* La2Ir3AgAs4 (P-4m2): r2SCAN net magnetic moment 0.0 μB per atom